Calculated properties

LiInGa2F8 in P-3 was studied in r2SCAN, where its ΔE(VB1–VB2) equals 2.56 eV. C4H14Li2O12P4 in C2/c, no. 15 was studied in r2SCAN+rVV10, where its ΔE(VB1–VB2) equals 0.00 eV. Cs3 Cu5 O4 in P21/c, no. 14 was studied in r2SCAN, where its ΔE(VB1–VB2) equals 0.00 eV. Within r2SCAN, Ag8 Se6 Si1 in Pmn21, no. 31 is found to have a ΔE(VB1–VB2) of 0.02 eV. C8H9N3S in P21, no. 4 was studied in r2SCAN+rVV10, where its ΔE(VB1–VB2) equals 0.00 eV. Within r2SCAN+rVV10, Dy3 Na3 Se8 Sn1 in R-3m, no. 166 is found to have a ΔE(VB1–VB2) of 0.00 eV. Cd2 Cs2 Po2 S1 in C2/m, no. 12 was studied in r2SCAN+rVV10, where its ΔE(VB1–VB2) equals 0.08 eV. Within r2SCAN+rVV10, C10H14N8O4S2 in P21/c, no. 14 is found to have a ΔE(VB1–VB2) of 0.00 eV. Within r2SCAN, Ge1 Mg1 O4 Zn1 in Imma, no. 74 is found to have a ΔE(VB1–VB2) of 0.00 eV. Within r2SCAN+rVV10, Br5 H1 K6 in C2/m, no. 12 is found to have a ΔE(VB1–VB2) of 1.30 eV. Dy1 Er3 Na4 Se8 in R-3m, no. 166 was studied in r2SCAN+rVV10, where its ΔE(VB1–VB2) equals 0.00 eV. C15H15N3O2S in P-1, no. 2 was studied in r2SCAN+rVV10, where its ΔE(VB1–VB2) equals 0.06 eV.